Crystal	Space group	Method	Result
AuNiO2	R-3m	r²SCAN	unit cell volume (hexagonal axes, Z = 3) 136.7 Å³
TiZr2Te6	P-3m1	HSE06+D3(BJ)	unit cell volume (Z = 1) 239.1 Å³